Calculated properties

Within PET-OMat-S (machine-learned potential), Hf2C3 (space group Cmcm) is found to have a unit cell volume (20 atoms) of 236.6 Å³ and a volume per atom of 11.83 Å³. Within PBE+D3(BJ), Zr₃NbSe₈ (space group Pmm2) is found to have a cell volume V (Z = 1) of 292.7 Å³ and a volume per atom of 24.39 Å³. Within r2SCAN meta-GGA, Cs₂TlAgF₆ (space group R3̄m) is found to have a unit cell volume (hexagonal axes) of 1216 Å³, a number of formula units Z of 6 and a volume per atom of 20.26 Å³. Within GGA-PBEsol, NbB2 (space group Cmmm) is found to have a unit-cell volume (Z = 2) of 54.45 Å³. ordered Hg₀.₅Zn₀.₅S₀.₅Se₀.₅ (space group P3m1) was studied in r2SCAN meta-GGA, where its volume of the conventional unit cell (8 atoms) equals 195.2 Å³ and its volume per atom equals 24.40 Å³. Within GGA-PBEsol, VTa₂NbSe₈ (space group Pmmm) is found to have a volume of the conventional unit cell (Z = 1) of 264.5 Å³. Within r2SCAN meta-GGA, HgZn₅Te₆ (space group P3m1) is found to have a cell volume of 355.8 Å³, a number of atoms in the cell of 12 and a volume per atom of 29.65 Å³. Within r2SCAN+rVV10, CaAgSb (space group P63/mmc) is found to have a unit cell volume (Z = 2) of 151.5 Å³. Within DFT-LDA, Hf₄GeSi (space group I422) is found to have a unit cell volume of 216.5 Å³ and a number of formula units Z of 2. Within r2SCAN meta-GGA, KHCl₂ (space group R3̄m) is found to have a unit cell volume (hexagonal axes) of 368.8 Å³ and a number of atoms in the cell of 12. B1 scandium phosphide was studied in MACE-MPA-0 (machine-learned potential), where its volume of the conventional unit cell (Z = 4) equals 150.0 Å³. Ta5W3 (space group P4/mmm) was studied in r2SCAN meta-GGA, where its unit cell volume (8 atoms) equals 136.9 Å³. ZrPdGa (space group P6₃/mmc) was studied in mBEEF, where its volume of the unit cell (6 atoms) equals 100.4 Å³ and its volume per atom equals 16.73 Å³. Within r2SCAN meta-GGA, NaMnFeO₄ (space group Pmmn) is found to have a unit cell volume of 327.6 Å³ and a number of atoms in the cell of 28. Within HISS, W2AlInO8 (space group Cm) is found to have a cell volume (24 atoms) of 255.9 Å³. Within GGA-PBE, AlBN₂ (space group P4̄m2) is found to have a volume of the unit cell of 32.81 Å³ and a number of formula units Z of 1. NbVF₆ (space group P2₁/c) was studied in r2SCAN+rVV10, where its unit cell volume equals 221.4 Å³, its number of formula units Z equals 2 and its volume per atom equals 13.84 Å³. Within r2SCAN meta-GGA, LiB₂C₂ (space group P3̄m1) is found to have a unit cell volume (5 atoms) of 42.45 Å³ and a volume per atom of 8.490 Å³. Within MACE-MPA-0 (machine-learned potential), Hf2CoPd3Si4 (space group C222) is found to have a volume of the unit cell of 301.0 Å³ and a number of atoms in the cell of 20. Within GGA-PBE, Ca₃Co₂Ge₃ (space group Cmcm) is found to have a unit cell volume (Z = 4) of 640.6 Å³. Ca2AuInO4 (space group P4/mmm) was studied in GGA-PBE, where its unit cell volume (8 atoms) equals 117.7 Å³ and its volume per atom equals 14.71 Å³. Ta₂WAl (space group P4/mmm) was studied in GGA-PBEsol, where its unit cell volume (Z = 1) equals 66.15 Å³. Li₇NbO₆ (space group R3) was studied in r2SCAN+SOC, where its cell volume (hexagonal axes, 42 atoms) equals 384.1 Å³ and its volume per atom equals 9.145 Å³. YOBr (space group Pmmn) was studied in r2SCAN+rVV10, where its unit cell volume (6 atoms) equals 142.0 Å³ and its volume per atom equals 23.67 Å³. Ag3AuAl4 (space group P4/mmm) was studied in GGA-PBEsol, where its conventional cell volume (8 atoms) equals 129.7 Å³. AgBi₂Te₄ (space group C2/m) was studied in r2SCAN+rVV10, where its unit cell volume (56 atoms) equals 1771 Å³. Within r2SCAN meta-GGA, Hf₃CoCu₂Al₃ (space group P6̄2m) is found to have a unit cell volume of 142.0 Å³, a number of formula units Z of 1 and a volume per atom of 15.78 Å³. Within r2SCAN+U, Cs₃NiCl₅ (space group I4/mcm) is found to have a unit-cell volume of 1255 Å³ and a number of atoms in the cell of 36. Within GGA-PBEsol, PuTl₃ (space group Pm3̄m) is found to have a volume of the conventional unit cell (Z = 1) of 102.8 Å³. TiMoBe4 (space group P-3m1) was studied in r2SCAN meta-GGA, where its unit cell volume (12 atoms) equals 128.3 Å³. Within rev-vdW-DF2, Re2SSe3 (space group P3m1) is found to have a unit-cell volume of 115.8 Å³, a number of formula units Z of 1 and a volume per atom of 19.30 Å³. ErPdSn (space group P6̄2m) was studied in SevenNet-l3i5 (machine-learned potential), where its volume of the conventional unit cell equals 194.5 Å³, its number of atoms in the cell equals 9 and its volume per atom equals 21.61 Å³.